Calculated properties

When P6/mmm LaGa2(0001) on P43212 SiO2(100) is calculated with r2SCAN+rVV10 with HSE06 band edges (remark: this method failed a lab check: a barrier's change between two metals on one substrate), the n-type Schottky barrier is 2.36 eV and the p-type Schottky barrier is 5.23 eV.
We ran a model fitted to full electron-phonon transport (PBEsol, on bands fitted to HSE06's) on SmPN2 (Pmmn) and found that its peak directionally averaged thermoelectric power factor for holes, predicted by a model fit to full matrix elements is 6.5 μW/(cm K²).